| crystal | space group | case | method | remark | result |
|---|---|---|---|---|---|
| Y-Co-Zn compound Y₂CoZn₂ | No. 12 | - | DFT (r2SCAN) | metallic, and in good metals electrons carry most of the heat | ratio of bulk modulus to shear modulus 2.63; longitudinal wave velocity 4.16 km/s; S-wave velocity VS 2.09 km/s; average acoustic velocity 2.34 km/s; characteristic Debye temperature Θ 255 K; minimum phonon thermal conductivity 0.62 W/m·K |
| ordered In₀.₂Al₀.₈N | No. 82 | - | DFT-PBEsol | - | low-frequency dielectric constant 9.3 |
| sodium tantalum oxide (Na₂Ta₄O₁₁) | No. 167 | sodium antisite on the tantalum site, 6b (0 0 0), allowed μi giving the lowest defect E_form | r²SCAN with HSE06 band edges | further charges may be stable | formation energy with the Fermi level at midgap 3.32 eV |
| GdMnRuPb2 | I-4m2 | - | DFT (r2SCAN) | - | theoretical band gap 0.00 eV |
| TbAgO2 | R-3m | - | hybrid DFT (HSE06) | 4f levels left out | theoretical band gap 3.77 eV |
| ordered Mg₀.₇₅Zn₀.₂₅S | No. 215 | - | DFT (r2SCAN) | - | lattice thermal conductivity κa at 300 K from r2SCAN BTE calculations 17.72 W/m·K; κ_lat,b (300 K, BTE, r2SCAN) 17.72 W/m·K; lattice thermal conductivity along the c axis at 300 K (BTE, r2SCAN) 17.72 W/m·K; cutoff MFP giving half of the total lattice thermal conductivity at 300 K by the BTE with the r2SCAN meta-GGA 70.3 nm; isotopically pure average lattice thermal conductivity at 300 K (r2SCAN, BTE) 18.65 W/m·K; 4ph share of heat-carrying phonon scattering at T = 300 K in r2SCAN 9 % |
| Ir-Cu compound IrCu₈ | No. 139 | - | DFT (r2SCAN) | - | elastic shear modulus 57.5 GPa; Young's modulus of elasticity 156 GPa; Poisson's ratio 0.36; calculated density 10.9 g cm⁻³; K 181 GPa; A^U 2.4 |
| AsErOZn | No. 129 | holes | r²SCAN + spin-orbit coupling | - | S at carrier concentration 1e+18 cm⁻³ and T = 600 K 662 μV/K; S at carrier concentration 1e+19 cm⁻³ and T = 600 K 464 μV/K; S at carrier concentration 1e+20 cm⁻³ and T = 600 K 275 μV/K; S at carrier concentration 1e+21 cm⁻³ and T = 600 K 104 μV/K |
| Pt-Ag-Ga compound Pt₂AgGa₂ | No. 164 | - | PET-OMat-S (machine-learned potential) | - | minimum optical phonon frequency ω_min at the Γ point (imaginary modes negative) 67.34 cm⁻¹ |
| CsRb2P | Fm-3m | on the lattice of CsRb2As | PET-OMat-S (machine-learned potential) | - | minimum optical phonon frequency ω_min at the Γ point (imaginary modes negative) 43.77 cm⁻¹ |
| O₁₀P₃V₂ | No. 11 | - | r²SCAN+U | - | ΔHf -2.49 eV/atom |
| Sr-Ir-Ga compound SrIrGa₂ | No. 194 | - | DFT (r2SCAN) | metallic, and in good metals electrons carry most of the heat | ratio of bulk modulus to shear modulus 2.22; longitudinal wave velocity 3.94 km/s; S-wave velocity VS 2.09 km/s; average acoustic velocity 2.34 km/s; characteristic Debye temperature Θ 249 K; minimum phonon thermal conductivity 0.58 W/m·K |